First-principles data

## CaCoIn2 (Cmcm)
DFT (r2SCAN) results
unit-cell volume: 341.5 Å³
number of atoms in the cell: 16

## AlSc2Si2 (No. 71)
r2SCAN+SOC results
unit-cell volume (10 atoms): 174.9 Å³

## TiRh3In2 (Cmmm)
DFT (r2SCAN) results
unit-cell volume (Z = 4): 383.3 Å³

## PtZrS3Te (No. 156)
r2SCAN+D3(BJ) results
unit-cell volume: 137.0 Å³
number of formula units Z: 1
volume per atom: 22.83 Å³

## NbTiBa2O6 (No. 123)
AM05 results
unit-cell volume: 131.9 Å³
number of atoms in the cell: 10
volume per atom: 13.19 Å³

## OsHg2O6 (No. 136)
DFT (r2SCAN) results
unit-cell volume: 243.2 Å³
number of atoms in the cell: 18

## Cd2GeSiP4 (I-4)
hybrid DFT (HSE06) results
unit-cell volume: 349.8 Å³
number of formula units Z: 2

## MgPd4Ag (C2/m)
DFT (r2SCAN) results
unit-cell volume (Z = 2): 187.3 Å³
volume per atom: 15.61 Å³

## AgTe3 (No. 229)
DFT (r2SCAN) results
unit-cell volume: 228.5 Å³
number of formula units Z: 2

## BeRb4AsP (No. 8)
PET-MAD-S 1.6 (machine-learned potential) results
unit-cell volume (42 atoms): 1553 Å³

## AlLiSi2C3 (No. 36)
DFT (r2SCAN) results
unit-cell volume (Z = 4): 279.2 Å³

## TaHfSe4 (No. 10)
vdW-DF-cx results
unit-cell volume: 139.4 Å³
number of atoms in the cell: 6

## InGaSb2 (P3m1)
MACE-MPA-0 (machine-learned potential) results
unit-cell volume: 395.4 Å³
number of atoms in the cell: 12

## AuK2I (No. 225)
DFT (PBEsol) results
unit-cell volume: 538.6 Å³
number of formula units Z: 4

## PbPt2Si2 (No. 194)
DFT (r2SCAN) results
unit-cell volume (Z = 2): 186.4 Å³

## Mo2ZrHfSi2 (No. 8)
hybrid DFT (HSE06) results
unit-cell volume: 196.5 Å³
number of formula units Z: 2